DFT results

Crystal  Symmetry  Method  Result
Fe3Ni2  P-3m1  DFT-r2SCAN  volume 12.8 A^3/atom
Tl3RuO7  Pbam  DFT-r2SCAN  average partial charge on thallium by Bader partitioning 1.63 e; average partial charge on ruthenium by Bader partitioning 2.19 e; average partial charge on oxygen by Bader partitioning -1.01 e
Ba2LaGaS5  P-1  r2SCAN+rVV10  centroid of the occupied Ga 4s PDOS (E_VBM = 0) -7.32 eV; 4p-projected electron count per Ga site in the occupied bands 1.8; 3p-projected electron count per S site in the occupied bands 5.0; centroid of the occupied S 3p PDOS (E_VBM = 0) -1.36 eV
Lu3V8PO24  P1  DFT-HSE06  theoretical Eg^dir 2.58 eV; theoretical density 5.55 g/cm3